DFT results

Formula & Space group & Case & Theory & Remark & Result & observed \\
\hline
SrMg$_{2}$N$_{2}$ & P-3m1, trigonal & at 300 K & DFT (r2SCAN) & - & κ$_{L}$ along a 12 W m⁻¹ K⁻¹; lattice contribution to the b-axis thermal conductivity 12 W m⁻¹ K⁻¹; lattice part of the thermal conductivity along c 8.0 W m⁻¹ K⁻¹ & - \\
Ca$_{4}$Bi$_{2}$O$_{9}$ & P-3c1, trigonal & neutral Ca vacancy (VCa), site 4d at 1/3 2/3 0.31, Ca-rich & DFT (r2SCAN) & - & net moment change 0.0 μB & - \\
MnPdAs & P2$_{1}$/m, monoclinic & - & DFT (r2SCAN) & - & V/N 15.7 A^3/atom & - \\
ClErH$_{2}$ & P-3m1 & - & r2SCAN+rVV10 & - & mean Bader atomic volume of erbium 13.5 Å3; mean Bader atomic volume of hydrogen 7.1 Å3; mean Bader atomic volume of chlorine 27.6 Å3 & - \\
NbCoRhIr & Pmmm, orthorhombic & - & DFT (r2SCAN) & - & average Bader charge of Nb 1.49 e; average Bader charge of Co 0.11 e; average Bader charge of Rh -0.61 e; average Bader charge of Ir -0.99 e & - \\
K5AuAs2 & P63/mmc & - & r2SCAN+rVV10 shifted to the HSE06 gap & - & refractive index n (λ → ∞) 2.47; electronic contribution to the dielectric constant 6.10; refractive index at a wavelength of 589 nm 3.36; birefringence in the long-wavelength limit 0.676; double refraction for 589 nm light 1.880; optical absorption edge at 1 μm⁻¹ (direct transitions only) 1.58 eV & - \\
Y$_{6}$CoBi$_{2}$ & Imm2, orthorhombic & - & r2SCAN+rVV10 & - & log-log slope of magnetic moment versus volume 1.04; hydrostatic bulk modulus 58.7 GPa & - \\
Sr2FeReO6 & C2/m & - & r2SCAN+U & has imaginary modes; may be too low, without LO-TO splitting & largest phonon frequency in the Brillouin zone 729 cm^-1 & - \\
Hg3PuTe2F6 & C2/m & - & r2SCAN+rVV10 & - & Pu atomic magnetic moment μ(Pu) 3.53 μB & - \\
stannite Cu$_{2}$MnSnS$_{4}$ & - & at 300 K & DFT (r2SCAN) & - & κ$_{L}$ along a 6.8 W m⁻¹ K⁻¹; lattice contribution to the b-axis thermal conductivity 6.8 W m⁻¹ K⁻¹; lattice part of the thermal conductivity along c 6.5 W m⁻¹ K⁻¹ & - \\
Y$_{3}$ScSi$_{2}$ & Immm, orthorhombic & - & DFT (r2SCAN) & - & net magnetization 0.25 μB per atom & - \\
orthorhombic CaTiO3 & Pnma & - & an optimally tuned hybrid & - & calculated band gap 4.28 eV & band gap 3.5 eV (perovskite, approximate) \\
Ca2Zn2In & Immm & - & DFT (r2SCAN) & - & lightness (L*) 85; colour parameter a* 0.00; color parameter b* 9; C* 9 & - \\
Ba$_{2}$AgGaS$_{4}$ & P2$_{1}$/c, monoclinic & - & r2SCAN+rVV10 & - & Ag 4d orbital occupancy per atom 9.8; silver 4d band centre (filled states only, valence band top at zero) -3.19 eV; Ba 5p orbital occupancy per atom 6.0; barium 5p band centre (filled states only, valence band top at zero) -12.12 eV; Ga 4s orbital occupancy per atom 1.0; gallium 4s band centre (filled states only, valence band top at zero) -7.83 eV & - \\
Ti$_{3}$Mo$_{2}$Tc$_{2}$(101) surface & Cmcm, orthorhombic & - & DFT (r2SCAN) & - & WF 3.89 eV & - \\
YCu$_{5}$S$_{4}$ & P-3m1, trigonal & - & r2SCAN+rVV10 & - & density 5.30 g/cm3; decomposition energy ΔE$_{d}$ (compound minus competing phases) 119 meV/atom; atomization energy per atom 4.40 eV atom⁻¹; Fermi-level density of states 0.22 per eV per atom & - \\
Cu$_{2}$MnHfS$_{4}$ & Pc, monoclinic & - & r2SCAN+rVV10 & - & ΔE$_{f}$ -1.03 eV atom⁻¹ & - \\
LaAg$_{8}$Al$_{4}$ & I4/mmm, tetragonal & - & DFT (r2SCAN) & metallic, and in good metals electrons carry most of the heat & B/G ratio 3.16; v$_{l}$ 4.19 km s⁻¹; sound velocity v$_{T}$ (shear mode) 1.98 km s⁻¹; average sound velocity 2.22 km s⁻¹; θ$_{Debye}$ 252 K; minimum lattice thermal conductivity κ$_{min}$ 0.66 W m⁻¹ K⁻¹ & - \\
Au(110)/SrN$_{6}$(011) junction & - & - & r2SCAN+rVV10 & this method failed a lab check: work of separation & W$_{sep}$ 0.53 J m-2 & - \\
CaLaS$_{2}$ & P4/mmm, tetragonal & - & DFT (r2SCAN) & - & reflectivity at 450 nm 7 %; reflectivity at 550 nm 11 %; reflectivity at 633 nm 9 %; reflectivity at 650 nm 9 % & - \\
KAgHfSeS$_{2}$ & P2$_{1}$/m, monoclinic & - & DFT (r2SCAN) & - & energy above the convex hull 9 meV/atom; atomization energy per atom 4.44 eV atom⁻¹; density 5.38 g/cm3; heat of formation with spin-orbit effects included -1.348 eV atom⁻¹ & - \\
CdInSbTe & R3m, rhombohedral & Sb-site O (OSb) & hybrid DFT (HSE06) & - & E(0/+) - E$_{VBM}$ 0.81 eV; E$_{CBM}$ - E(0/+) 0.00 eV & - \\
YSc11 & P6/mmm & - & DFT (r2SCAN) & - & Y atomic magnetic moment μ(Y) 0.26 μB & - \\
ordered PdTe$_{1.5}$S$_{0.5}$ & P6$_{3}$mc, hexagonal & - & r2SCAN+rVV10 & - & net magnetization 0.00 μB per atom & - \\